Within r2SCAN, Th₃Co (space group Pnma) is found to have a cell volume (16 atoms) of 431.5 Å³.